## Fe₂V₄O₁₃ (space group No. 14)
r2SCAN+U results
bulk elastic modulus: 43 GPa